DFT results

We ran PBE+D3(BJ) on a nanosheet of 1T-tantalum disulfide (4-layer stack) and found that its energy of cleavage is 0.63 J/m2.
We ran r2SCAN on Re₂Ni₂OsIr (P2₁/m, monoclinic) and found that its shear modulus μ is 151 GPa and its modulus of elasticity is 395 GPa.
We ran r2SCAN on Mn3CuAu (I4mm) and found that its average volume per atom is 14.7 A^3/atom.
We ran PBE on In₂GaAlO₆ (P6̄m2, hexagonal) (fixed Sc₂GaAlO₆ cell) (remark: doubtful) and found that its directionally averaged hole effective mass (harmonic mean) is 1.681 m_0.
When a sheet of SiC (P-6m2) (1 layer) is calculated with LDA, the energy of cleavage is 0.29 J/m2.
When MnTiO₄ (Pmn2₁, orthorhombic) is calculated with r2SCAN+U, the crystallographic density Dx is 4.68 g/cc.
When Fe₂OBr₄ (C2/m, monoclinic) is calculated with r2SCAN+rVV10, the crystallographic density Dx is 3.72 g/cc, the ΔE vs. competing phases is 86 meV per atom and the cohesive energy is 3.50 eV per atom.
We ran r2SCAN on EuHCl (P4/nmm) and found that its magnetic moment is 2.33 Bohr magnetons per atom.
We ran revPBE on a (111)-oriented LiAu₃ surface (Pm3̄m, cubic) (d_slab = 4.6 Å) (remark: doubtful: it includes the strain energy of another functional's geometry) and found that its specific surface energy is 0.41 J/m2.
We ran r2SCAN+rVV10 on zinc blende cadmium telluride (external pressure of 2 GPa) and found that its electron effective mass is 0.09 m_0. In the lab, CdTe (zincblende, F-43m) at ambient pressure shows an electron mass of 0.1 m_e.
When Rb₇Au₃O₂ (I4/mmm, tetragonal) is calculated with r2SCAN+rVV10, the enthalpy of formation is -0.65 eV per atom.
When InGaBN3 (Imm2) is calculated with PBEsol (remark: doubtful), the ε∞ (isotropic average) is 7.083 and the n∞ (orientational average) is 2.661.